Computed values

With DFT (r2SCAN), we obtain for ScNiAl (Pnma) a 44 component of the elastic stiffness tensor in Voigt notation of 80.4 GPa, a 55 component of the elastic stiffness tensor in Voigt notation of 15.4 GPa and a 66 component of the elastic stiffness tensor in Voigt notation of 56.0 GPa.
With r²SCAN + SOC, we obtain for hole-type charge carriers in HgZnS2 (Cm) (remark: The undoped crystal's own electrons and holes change the coefficient by 10 μV/K or more up to 10¹⁸ per cm³ at 900 K, and the second set's often at heavier doping and lower temperature too. Those values hang on the gap, and on giving electrons and holes the same relaxation time. r2SCAN usually makes a gap too narrow. HSE06 gives these bands a gap of 1.52 eV) a max. power factor/τ (Seebeck magnitude ≥ 100 μV/K, T = 300 K) of 8.6 ×10¹⁰ W/(m K² s).